Simulation summary

r2SCAN + SOC predicts that GeSiON₂ (#8) has a valence spin splitting of 0.00 meV and a conduction spin splitting of 0.00 meV.
r2SCAN + SOC predicts that Ca₂TeSe (#166) has a valence spin splitting of 0.00 meV, a valence spin splitting coefficient α of 0.00 eV Å, a conduction spin splitting of 0.00 meV and a conduction spin splitting coefficient α of 0.00 eV Å.